{"formula": "ZnAu2Y3", "sg": "P4/mmm", "xc": "r2SCAN meta-GGA", "bulk modulus B [GPa]": 83}
{"formula": "In2PdTi", "sg": "P4/mmm", "xc": "r2SCAN meta-GGA", "mean Bader atomic volume of titanium [Å3]": 14.1, "mean Bader atomic volume of palladium [Å3]": 18.4, "mean Bader atomic volume of indium [Å3]": 20.3}
{"formula": "Ba4AsNI2", "sg": "P2/m", "xc": "HSE06 hybrid DFT", "calculated energy band gap [eV]": 1.61}
{"formula": "D022 VPd3", "sg": "I4/mmm", "xc": "r2SCAN meta-GGA", "intraband plasma frequency [eV]": 4.20, "vF,rms [×10⁵ m/s]": 3.68, "ρλ [×10⁻¹⁶ Ω m²]": 10.9, "minimum plasma frequency [eV]": 2.82, "max. plasma freq. [eV]": 4.74, "product of resistivity and electron mean free path along the most favourable axis [×10⁻¹⁶ Ω m²]": 8.62}
{"formula": "Bi2ZnRhO6", "sg": "R3", "xc": "r2SCAN meta-GGA", "Fermi-level DOS projected onto Bi 6s orbitals (per eV per Bi atom)": 0.055, "Fermi-level DOS projected onto Bi 6p orbitals (per eV per Bi atom)": 0.050, "Fermi-level DOS projected onto Zn 3d orbitals (per eV per Zn atom)": 0.019, "Fermi-level DOS projected onto Rh 4d orbitals (per eV per Rh atom)": 0.98, "Fermi-level DOS projected onto O 2p orbitals (per eV per O atom)": 0.18}
{"formula": "PdCr2Te6", "sg": "P-31m", "case": "uniaxial [11-20] strain of +1%, laterally clamped", "xc": "rev-vdW-DF2", "magnetic moment [Bohr magnetons per atom]": 0.56}
{"formula": "hexagonal Na3Bi", "sg": "P63/mmc", "case": "electrons", "xc": "HSE06 + spin-orbit coupling", "thermoelectric power at 300 K and a carrier density of 1e+19 cm⁻³ [uV/K]": -60}
{"formula": "InLaO3", "sg": "P63cm", "case": "600 K", "xc": "r2SCAN meta-GGA", "cubic anharmonic force as a percentage of the harmonic force at classical thermal displacements": 25, "percent of heat-carrying phonon scattering due to four-phonon processes": 12, "coherences' conductivity κC as a percentage of total lattice thermal conductivity": 11}
{"formula": "Ga2AuBaSi", "sg": "Imm2", "xc": "r2SCAN meta-GGA", "imaginary dielectric function ε2 (interband only) at 0.5 eV": 73, "imaginary dielectric function ε2 (interband only) at 0.75 eV": 39, "imaginary dielectric function ε2 (interband only) at 1 eV": 16, "imaginary dielectric function ε2 (interband only) at 1.25 eV": 15, "imaginary dielectric function ε2 (interband only) at 1.5 eV": 20, "imaginary dielectric function ε2 (interband only) at 2 eV": 24}
{"formula": "SnAg2Rb3Cl9", "sg": "P-3m1", "case": "119Sn Mössbauer spectrum", "xc": "r2SCAN+rVV10", "isomer shift at Sn nuclei (CaSnO3 or SnO2 standard) [mm/s]": 1.15, "Sn Mössbauer ΔEQ [mm/s]": -0.03, "Vzz at the Sn nucleus [×10²¹ V/m²]": 0.32, "EFG asymmetry parameter η at the Sn site": 0.00}
{"formula": "AlTi3C4", "sg": "Pm-3m", "xc": "r2SCAN meta-GGA", "formation energy per atom [eV atom⁻¹]": -0.55}
{"formula": "(201)-oriented Mo4Nb surface", "sg": "C2/m", "xc": "r2SCAN meta-GGA", "work function [eV]": 3.92}
{"formula": "K2TlCeBr6", "sg": "P21/c", "xc": "r2SCAN+U", "mean Bader atomic volume of potassium [Å3]": 23.4, "mean Bader atomic volume of thallium [Å3]": 33.3, "mean Bader atomic volume of cerium [Å3]": 21.0, "mean Bader atomic volume of bromine [Å3]": 45.1}
{"formula": "Pt3RhBa2Ge4", "sg": "P-4m2", "xc": "r2SCAN meta-GGA", "DOS at the Fermi level (SOC included) [per eV per atom]": 0.58}
{"formula": "(110)-oriented Cu2RhMg3 surface", "sg": "P4/mmm", "case": "8.9 Å thick layer", "xc": "rev-vdW-DF2", "remark": "doubtful", "density of states N(E) averaged over approximately EF ± 0.2 eV [states/eV per atom]": 0.638}
{"formula": "Co5WNb2", "sg": "Imm2", "xc": "DFT (PBEsol)", "density of states N(E) averaged over approximately EF ± 0.2 eV [states/eV per atom]": 1.182}